Simulation summary

r2SCAN gives Ba4Au3Si20 [Pm-3n] a shear modulus G of 44.4 GPa, an elastic modulus (E) of 114 GPa, a Poisson's ratio (μ) of 0.28, a mass per unit volume of 4.94 g/cc, a hydrostatic bulk modulus of 85.2 GPa and a universal elastic anisotropy index of 0.03.
r²SCAN+rVV10 predicts that monoclinic Zn₄In₃GaAs₄Te₄ [Cm] has a shear modulus G of 28 GPa and an elastic modulus (E) of 73 GPa.
r²SCAN+rVV10 predicts that monoclinic Ag₂HgSnSe₃S [Cm] has a shear modulus G of 11.3 GPa, an elastic modulus (E) of 31.0 GPa, a Poisson's ratio (μ) of 0.37, a mass per unit volume of 6.27 g/cc, a hydrostatic bulk modulus of 40.9 GPa and a universal elastic anisotropy index of 1.3.
r2SCAN gives tetragonal Ag₄Ga [I4/m] a shear modulus G of 18.7 GPa, an elastic modulus (E) of 52.8 GPa, a Poisson's ratio (μ) of 0.41, a mass per unit volume of 9.78 g/cc, a hydrostatic bulk modulus of 98.4 GPa and a universal elastic anisotropy index of 5.9.
r²SCAN+U predicts that LaNi2O4 [C2/c] has a shear modulus G of 56.3 GPa, an elastic modulus (E) of 150 GPa, a Poisson's ratio (μ) of 0.33, a mass per unit volume of 6.33 g/cc, a hydrostatic bulk modulus of 141 GPa and a universal elastic anisotropy index of 0.90.
r2SCAN gives tetragonal Bi₁₄WO₂₄ [I4/m] a shear modulus G of 31.4 GPa, an elastic modulus (E) of 78.6 GPa, a Poisson's ratio (μ) of 0.25, a mass per unit volume of 9.09 g/cc, a hydrostatic bulk modulus of 52.4 GPa and a universal elastic anisotropy index of 0.32.
r2SCAN gives monoclinic Ca₂Ir₂Zn₃Sn [Cm] a shear modulus G of 26.1 GPa, an elastic modulus (E) of 68.6 GPa, a Poisson's ratio (μ) of 0.31, a mass per unit volume of 8.08 g/cc, a hydrostatic bulk modulus of 58.4 GPa and a universal elastic anisotropy index of 1.2.
r2SCAN predicts that LaPt3Al2 [P6/mmm] has a shear modulus G of 81.3 GPa, an elastic modulus (E) of 208 GPa, a Poisson's ratio (μ) of 0.28, a mass per unit volume of 11.9 g/cc, a hydrostatic bulk modulus of 158 GPa and a universal elastic anisotropy index of 0.06.